Simulation summary

RbMnF4·H2O (C2/c) / r2SCAN+U / constant-volume heat capacity at 50 K 45.0 J/(mol K) / constant-volume heat capacity at 100 K 89.1 J/(mol K) / constant-volume heat capacity at 200 K 138.6 J/(mol K) / constant-volume heat capacity at 298 K 162.9 J/(mol K) / constant-volume heat capacity at 600 K 190.8 J/(mol K) / constant-volume heat capacity at 1000 K 203.4 J/(mol K)
calcium orthotellurate (Ca$_{3}$TeO$_{6}$) (R$\bar{3}$) / r2SCAN / constant-volume heat capacity at 50 K 29 J/(mol K) / constant-volume heat capacity at 100 K 82 J/(mol K) / constant-volume heat capacity at 200 K 155 J/(mol K) / constant-volume heat capacity at 298 K 193 J/(mol K) / constant-volume heat capacity at 600 K 232 J/(mol K) / constant-volume heat capacity at 1000 K 243 J/(mol K)
alpha-cobalt metavanadate (CoV2O6) (C2/m) / r2SCAN+U / constant-volume heat capacity at 50 K 21.6 J/(mol K) / constant-volume heat capacity at 100 K 65.7 J/(mol K) / constant-volume heat capacity at 200 K 128.7 J/(mol K) / constant-volume heat capacity at 298 K 162.9 J/(mol K) / constant-volume heat capacity at 600 K 203.4 J/(mol K) / constant-volume heat capacity at 1000 K 216.0 J/(mol K)
SLAO (SrLaAlO$_{4}$) (I4mm) / r2SCAN / constant-volume heat capacity at 50 K 18.9 J/(mol K) / constant-volume heat capacity at 100 K 57.4 J/(mol K) / constant-volume heat capacity at 200 K 111.3 J/(mol K) / constant-volume heat capacity at 298 K 137.9 J/(mol K) / constant-volume heat capacity at 600 K 163.8 J/(mol K) / constant-volume heat capacity at 1000 K 170.8 J/(mol K)
gallium(II) selenide (GaSe) (C2/m) / r2SCAN+rVV10 / constant-volume heat capacity at 50 K 16.0 J/(mol K) / constant-volume heat capacity at 100 K 32.0 J/(mol K) / constant-volume heat capacity at 200 K 43.8 J/(mol K) / constant-volume heat capacity at 298 K 47.0 J/(mol K) / constant-volume heat capacity at 600 K 49.2 J/(mol K) / constant-volume heat capacity at 1000 K 49.6 J/(mol K) [experiment: GaSe (phase not stated): heat capacity 48.6 J/(mol K) (single crystal, 298.15 K, calorimetry)]
KMgAs (P4/nmm) / r2SCAN+rVV10 / constant-volume heat capacity at 50 K 23.1 J/(mol K) / constant-volume heat capacity at 100 K 48.6 J/(mol K) / constant-volume heat capacity at 200 K 66.0 J/(mol K) / constant-volume heat capacity at 298 K 70.5 J/(mol K) / constant-volume heat capacity at 600 K 73.8 J/(mol K) / constant-volume heat capacity at 1000 K 74.4 J/(mol K)
Cu3SbSe4 (P-43m) / r2SCAN / constant-volume heat capacity at 50 K 78.4 J/(mol K) / constant-volume heat capacity at 100 K 144.0 J/(mol K) / constant-volume heat capacity at 200 K 182.4 J/(mol K) / constant-volume heat capacity at 298 K 191.2 J/(mol K) / constant-volume heat capacity at 600 K 197.6 J/(mol K) / constant-volume heat capacity at 1000 K 199.2 J/(mol K) [experiment: Cu3SbSe4 (I-42m): heat capacity 201 J/(mol K) (298 K)]
CoMnWO$_{6}$ (P$\bar{3}$1c) / r2SCAN+U / constant-volume heat capacity at 50 K 19.8 J/(mol K) / constant-volume heat capacity at 100 K 58.5 J/(mol K) / constant-volume heat capacity at 200 K 124.2 J/(mol K) / constant-volume heat capacity at 298 K 162.9 J/(mol K) / constant-volume heat capacity at 600 K 205.2 J/(mol K) / constant-volume heat capacity at 1000 K 216.9 J/(mol K)
GaV$_{2}$O$_{5}$ (C2/c) / r2SCAN+U / constant-volume heat capacity at 50 K 18.4 J/(mol K) / constant-volume heat capacity at 100 K 56.8 J/(mol K) / constant-volume heat capacity at 200 K 116.0 J/(mol K) / constant-volume heat capacity at 298 K 148.0 J/(mol K) / constant-volume heat capacity at 600 K 182.4 J/(mol K) / constant-volume heat capacity at 1000 K 192.8 J/(mol K)
Mn$_{3}$AlB$_{4}$ (Pmmm) / r2SCAN / constant-volume heat capacity at 50 K 8.0 J/(mol K) / constant-volume heat capacity at 100 K 44.0 J/(mol K) / constant-volume heat capacity at 200 K 104.0 J/(mol K) / constant-volume heat capacity at 298 K 139.2 J/(mol K) / constant-volume heat capacity at 600 K 179.2 J/(mol K) / constant-volume heat capacity at 1000 K 192.0 J/(mol K)
MnOF (C2/m) / r2SCAN+U / constant-volume heat capacity at 50 K 6.6 J/(mol K) / constant-volume heat capacity at 100 K 23.4 J/(mol K) / constant-volume heat capacity at 200 K 47.1 J/(mol K) / constant-volume heat capacity at 298 K 58.5 J/(mol K) / constant-volume heat capacity at 600 K 69.9 J/(mol K) / constant-volume heat capacity at 1000 K 72.9 J/(mol K)
NaLaSe$_{2}$ (R$\bar{3}$m) / r2SCAN+rVV10 / constant-volume heat capacity at 50 K 40.8 J/(mol K) / constant-volume heat capacity at 100 K 76.4 J/(mol K) / constant-volume heat capacity at 200 K 92.8 J/(mol K) / constant-volume heat capacity at 298 K 96.8 J/(mol K) / constant-volume heat capacity at 600 K 98.8 J/(mol K) / constant-volume heat capacity at 1000 K 99.6 J/(mol K)